* hexagonal YMgZn4 (P6/mmm): linear response in r2SCAN e-ph coupling parameter λ from the r²SCAN meta-GGA 0.53